{"compound": "PbCd2Se2Te", "space_group": "P3m1", "method": "r²SCAN", "unit cell volume (6 atoms) [Å³]": 160.1}
{"compound": "C6H6N4O2", "space_group": "P-1", "method": "r2SCAN+rVV10", "unit cell volume [Å³]": 319.7, "number of formula units Z": 2, "volume per atom [Å³]": 8.880}